First-principles data

When B4CrMn [P6/mmm] is calculated with DFT-PBEsol, the unit cell volume is 88.38 Å³, the number of atoms in the cell is 12 and the volume per atom is 7.365 Å³.
We ran DFT-PBEsol on HfZrCGe [P-6m2] and found that its unit cell volume (Z = 2) is 126.5 Å³.